Simulation summary

crystal; space group; system; method; remark; net spin moment [μ_B/atom]
Ni₆GeS₂; I4mm, tetragonal; -; r2SCAN; the magnetic order is undecided; 0.0
KPd3As4; P6/mmm; -; r2SCAN; -; 0.0
bromine chloride (BrCl); Cmcm, orthorhombic; -; r²SCAN+D4; -; 0.0
GdRu3Si2; P6/mmm; -; r2SCAN; -; 1.0
L10 MnNi; -; P = 6 GPa; r2SCAN; -; 0.0
KCuP; P6₃/mmc, hexagonal; -; r2SCAN; -; 0.0
KSrSn; P63/mmc; -; r²SCAN+rVV10; the magnetic order is undecided; 0.0
Al3O4F; P-1; -; r²SCAN+rVV10; -; 0.0
molybdic oxide (MoO₃); Cc, monoclinic; -; r2SCAN; -; 0.0
CaY₅P₄; P3̄m1, trigonal; -; r2SCAN; the magnetic order is undecided; 0.0
Ag₂IrNbS₄; R3m, rhombohedral; -; r²SCAN+rVV10; -; 0.0
Cs4CdZnO4; P21212; -; r2SCAN; -; 0.0
Ca₂NiAs; Cmcm, orthorhombic; -; r2SCAN; -; 0.0
NbS₂Cl₂; P1̄, triclinic; -; r²SCAN+rVV10; -; 0.0
LiIn₅Se₈; P4̄2m, tetragonal; -; r2SCAN; -; 0.0
Rb₂MgCl₂F₂; I4/mmm, tetragonal; -; r²SCAN+rVV10; -; 0.0
Li₂MgGa; Fm3̄m, cubic; -; r2SCAN; -; 0.0
ordered Cs₀.₅Rb₀.₅Cl; Fm3̄m, cubic; -; r2SCAN; -; 0.0
Mg₂Pd; I4/mcm, tetragonal; -; r2SCAN; -; 0.0
Li₄ZnSb₂; R3m, rhombohedral; -; r²SCAN+rVV10; -; 0.0
TiP; P63/mmc; -; PBE; -; 0.0
Cr₂PdPt; P4/mmm, tetragonal; -; PBE; -; 0.0
Cu2TaS4; I-42m; -; r²SCAN+rVV10; the magnetic order is undecided; 0.0
RbLiY₂Te₄; R3̄m, rhombohedral; -; r2SCAN; -; 0.0
Y₂Co₁₅Ni₂; R3̄m, rhombohedral; -; r2SCAN; -; 1.4
germanium difluoride (GeF₂); Fm3̄m, cubic; -; PBE; -; 0.0
Cs₂BaSnF₆; R3, rhombohedral; -; r2SCAN; -; 0.0
Cu₃Cl₄; P2₁/c, monoclinic; -; r2SCAN; the magnetic order is undecided; 0.1
thallium(I) arsenate (Tl₃AsO₄); P6₃mc, hexagonal; -; PBE; -; 0.0
CsAgF₃; Pm3̄m, cubic; -; r²SCAN+rVV10; -; 0.0
TiNiGa; P6̄2m, hexagonal; -; r2SCAN; the magnetic order is undecided; 0.0
PbGeF6; R-3m; -; PBE; -; 0.0